Simulation summary

A substitutional platinum impurity at the arsenic site (Pt_As) in tetragonal CdAs2 (space group I4_122) (1 in 16) was studied in HSE, where its calculated largest gap near E_F equals 0.516 eV and its calculated ε(lowest unoccupied) − ε(highest occupied) equals 0.000 eV. Measurements on undoped CdAs2 (I4122) find a band gap of 1.0 eV (approximate value, crystalline). ZrMn2Si2 (space group I4/mmm) was studied in r²SCAN, where its ρ × λ (worst axis) equals 16.4 ×10⁻¹⁶ Ω m² and its transport spin polarization equals 42 %. Within r2SCAN+U, triclinic MoV2SiO6 (space group P1) is found to have a c_v at 298 K of 0.544 kJ/(kg K). Within r²SCAN, hexagonal AlGaZr (space group P-6m2) is found to have an imaginary part of the dielectric constant due to interband transitions at 3 eV of 17 and an imaginary part of the dielectric constant due to interband transitions at 5 eV of 14. Within MACE-MPA-0 (machine-learned potential), rhombohedral Pd3Mo (space group R-3m) is found to have an E_form of -0.06 eV/atom. Within r²SCAN, orthorhombic Al2Ca3Si2 (space group Immm) is found to have a bulk modulus K of 53 GPa. monoclinic Gd3ONSe2 (space group C2/m) was studied in r²SCAN, where its frequency of the highest phonon mode equals 635 cm^-1, its highest LO phonon frequency at Γ equals 631 cm^-1, its phonon band center equals 214 cm^-1, its Debye temperature from the first moment of the phonon density of states equals 410 K, its largest phonon band gap equals 86 cm^-1 and its phonon zero-point energy E_ZP equals 39.7 meV atom⁻¹. Electrons in LiHgPO4 (space group P-421m) was studied in r2SCAN+SOC, where its 300 K Seebeck coefficient when doped to 1e+18 carriers per cubic centimeter equals -389 uV/K, its 300 K Seebeck coefficient when doped to 1e+19 carriers per cubic centimeter equals -200 uV/K and its 300 K Seebeck coefficient when doped to 1e+20 carriers per cubic centimeter equals -63 uV/K. rhombohedral LaBaNO (space group R3m) (+1% biaxial strain in the (10-10) plane) was studied in HSE, where its V/N equals 20.0 Å³ per atom. Within r2SCAN+rVV10 with HSE06 band edges, a substitutional nitrogen impurity at the oxygen site (N_O) in orthorhombic Cs2O2 (space group Immm) is found to have a number of unpaired electrons (q = +1) of 0.00, a number of unpaired electrons (q = 0) of 1 and a number of unpaired electrons (q = -1) of 0.00. Within r²SCAN, CrAlB (space group Cmcm) is found to have a Fermi-level DOS projected onto Cr 3d orbitals (per eV per Cr atom) of 0.73, a Fermi-level DOS projected onto Al 3p orbitals (per eV per Al atom) of 0.038 and a Fermi-level DOS projected onto B 2p orbitals (per eV per B atom) of 0.025. Within r²SCAN, YRh2Sn (space group Fm-3m) is found to have a V/N of 18.1 Å³ per atom. monoclinic PtCu2Y2Sr2BaO10 (space group Cm) was studied in r2SCAN+U, where its mean Bader atomic volume of barium equals 22.6 Å^3, its mean Bader atomic volume of strontium equals 16.8 Å^3, its mean Bader atomic volume of yttrium equals 12.2 Å^3, its mean Bader atomic volume of copper equals 10.3 Å^3, its mean Bader atomic volume of platinum equals 11.8 Å^3 and its mean Bader atomic volume of oxygen equals 13.5 Å^3. tetragonal Cd2GeTe4 (space group I-4) was studied in HSE, where its calculated minimum vertical band gap equals 1.322 eV. Within r2SCAN+U and HSE06, tetragonal FeGeSbO6 (space group P4_2nm) is found to have a high-frequency dielectric constant of 4.40, an ε_ion of 9.71, an optical index n of 2.10, an optical birefringence of 0.123, a reflectivity below the band gap of 0.126 and an electronic polarisability of 11.9 Å³ per formula unit. Within SG4, a substitutional gold impurity at the platinum site (Au_Pt) (site 2 of 3) in orthorhombic Ga3NiPt4Y2 (space group C222) (1 in 12) (remark: doubtful: it includes the strain energy of another functional's geometry) is found to have a ΔE_sub of 0.92 eV.